crystal  space group  functional  CIELAB lightness L*  color coordinate a*  CIE 1976 b* coordinate  C*ab
tetragonal BiPt5Mn  P4/mmm, #123  r2SCAN  85  -1  1  1